Calculations on the calcium scandium oxide Ca2ScO3 (Immm) with vdW-DF-cx yield a volume of the unit cell of 149.2 Å³ and a number of atoms in the cell of 12. Calculations on MgZnAl4S8 (F-43m) with PBEsol yield a unit-cell volume (56 atoms) of 1020 Å³. Calculations on Sc8Rh4Co2NiPd (P2/m) with PBEsol yield a unit cell volume of 253.8 Å³, a number of atoms in the cell of 16 and a volume per atom of 15.86 Å³. Calculations on the Ce-Pd-In compound CePd2In (P6_3/mmc) with PBE yield a unit cell volume of 171.8 Å³, a number of atoms in the cell of 8 and a volume per atom of 21.48 Å³. With PBE, we obtain for Sc2YAlSi4O14 (C2) a unit cell volume of 512.7 Å³ and a number of atoms in the cell of 44. Calculations on Au9Ag2PdIn3 (P3m1) with PBE yield a volume of the conventional unit cell of 315.4 Å³, a number of atoms in the cell of 15 and a volume per atom of 21.02 Å³. Calculations on CaSnSiO5 (C2/c) with r2SCAN+rVV10 yield a volume of the unit cell (Z = 4) of 387.8 Å³. Calculations on the nickel arsenide Ni2As (Fm-3m) with MACE-MPA-0 (machine-learned potential) yield a conventional cell volume (12 atoms) of 165.0 Å³ and a volume per atom of 13.75 Å³. Calculations on Al4InN2As3 (I-4m2) with PBEsol yield a volume of the unit cell (Z = 2) of 351.5 Å³. With r2SCAN, we obtain for rock-salt potassium bromide (Fm-3m) a unit-cell volume (Z = 4) of 285.7 Å³ and a volume per atom of 35.72 Å³. With PBEsol, we obtain for the yttrium copper selenide YCuSe2 (R-3m) a cell volume (hexagonal axes, 12 atoms) of 338.4 Å³ and a volume per atom of 28.20 Å³. With r2SCAN, we obtain for magnesium germanium nitride (P6_3/mmc) a volume of the conventional unit cell (8 atoms) of 111.3 Å³. With PET-OMat-S (machine-learned potential), we obtain for scheelite zirconium orthogermanate a cell volume V (24 atoms) of 258.1 Å³. Calculations on In5SbAs4 (R3m) with GFN1-xTB (tight binding) yield a cell volume V (hexagonal axes) of 881.5 Å³ and a number of formula units Z of 3. With PET-OMAD-S (machine-learned potential), we obtain for TiO2 (Pnma) a unit cell volume of 198.0 Å³ and a number of atoms in the cell of 12. Calculations on the magnesium scandium iridium germanide MgScIrGe (F-43m) with PET-OMat-S (machine-learned potential) yield a unit-cell volume of 261.7 Å³, a number of formula units Z of 4 and a volume per atom of 16.35 Å³.